Computed values

r²SCAN+rVV10 predicts that Fr2ZnSe2 in Ibam has a unit cell volume of 728.2 Å³ and a number of formula units Z of 4.

r²SCAN+U predicts that CoTcSb2O6 in #15 has a unit cell volume of 515.6 Å³ and a number of formula units Z of 4.

PET-OMat-S (machine-learned potential) predicts that PbHgS2 in Pmc21 has a unit cell volume (8 atoms) of 247.2 Å³ and a volume per atom of 30.90 Å³.

r²SCAN gives Ta4Ni9Cu3 in #25 a unit cell volume of 195.7 Å³ and a number of formula units Z of 1.